TmPS (Pnma), at 600 K by DFT-r2SCAN -> median mean free path of heat carriers 13 nm, thermal-conductivity-weighted median phonon group velocity 2.4 km/s, median lifetime of heat-carrying phonons 5.6 ps
BaCa2SbP (P4mm), at 600 K by r²SCAN+rVV10 -> median mean free path of heat carriers 8.3 nm, thermal-conductivity-weighted median phonon group velocity 1.9 km/s, median lifetime of heat-carrying phonons 4.4 ps
Ca3SnSe4 (P4/mmm), at 300 K by r²SCAN+rVV10 -> median mean free path of heat carriers 11 nm, thermal-conductivity-weighted median phonon group velocity 2.1 km/s, median lifetime of heat-carrying phonons 5.0 ps
elemental silicon clathrate IV, at 600 K by DFT-r2SCAN -> median mean free path of heat carriers 280 nm, thermal-conductivity-weighted median phonon group velocity 4.5 km/s, median lifetime of heat-carrying phonons 59 ps
Ba2MnZrO6 (Fm-3m), at 300 K by r²SCAN+U -> median mean free path of heat carriers 78 nm, thermal-conductivity-weighted median phonon group velocity 3.4 km/s, median lifetime of heat-carrying phonons 19 ps
barium squarate (I4/mcm), at 300 K by DFT-r2SCAN -> median mean free path of heat carriers 37 nm, thermal-conductivity-weighted median phonon group velocity 2.4 km/s, median lifetime of heat-carrying phonons 12 ps
BiIn2Te4 (P4/nnc), at 300 K by r²SCAN+rVV10 -> median mean free path of heat carriers 50 nm, thermal-conductivity-weighted median phonon group velocity 1.3 km/s, median lifetime of heat-carrying phonons 43 ps
Ti2V4O9 (P-3c1), at 300 K by r²SCAN+U -> median mean free path of heat carriers 70 nm, thermal-conductivity-weighted median phonon group velocity 4.1 km/s, median lifetime of heat-carrying phonons 16 ps
Tb7CoI12 (R-3), at 600 K by r²SCAN+rVV10 -> median mean free path of heat carriers 16 nm, thermal-conductivity-weighted median phonon group velocity 1.4 km/s, median lifetime of heat-carrying phonons 11 ps
Cs2UO4 (I4/mmm), at 600 K by DFT-r2SCAN -> median mean free path of heat carriers 5.0 nm, thermal-conductivity-weighted median phonon group velocity 2.2 km/s, median lifetime of heat-carrying phonons 2.8 ps
InGaWO6 (P-31c), at 300 K by DFT-r2SCAN -> median mean free path of heat carriers 58 nm, thermal-conductivity-weighted median phonon group velocity 3.0 km/s, median lifetime of heat-carrying phonons 13 ps
InHfSbO6 (P-31c), at 300 K by DFT-r2SCAN -> median mean free path of heat carriers 83 nm, thermal-conductivity-weighted median phonon group velocity 2.8 km/s, median lifetime of heat-carrying phonons 20 ps